compound & symmetry & method & result \\
\hline
Ag2 Au1 In1 Sr1 & Imm2 & r2SCAN & electrons per atom (filled shells, In 5p) 2.5; band centre from the Fermi level (filled shells, In 5p) -2.73 eV \\
Ga1 Ru4 Ti3 & Pmmm & r2SCAN & electrons per atom (filled shells, Ga 4p) 2.3; band centre from the Fermi level (filled shells, Ga 4p) -3.47 eV \\